First-principles data

When Sr₂Pd₄Sb₃ (space group Cmce) is calculated with r2SCAN, the ⟨V_Bader⟩(Sr) is 18.5 Å3, the ⟨V_Bader⟩(Pd) is 21.6 Å3 and the ⟨V_Bader⟩(Sb) is 25.1 Å3.

When PbO (space group Pnma) (1 GPa) is calculated with DD-r2SCANH+SOC, the calculated bandgap is 2.7 eV. In the lab, PbO (litharge (α, tetragonal), P4/nmm) at ambient pressure shows a band gap of 1.9 eV.